DFT results

Q: What does HSE06 + SOC give for holes in rubidium germanium bromide (Pna2<sub>1</sub>, #33)?
A: The Seebeck coefficient at 600 K (doping 1e+18 per cm³) is 441 μV/K, the Seebeck coefficient at 600 K (doping 1e+19 per cm³) is 249 μV/K and the Seebeck coefficient at 600 K (doping 1e+20 per cm³) is 95 μV/K.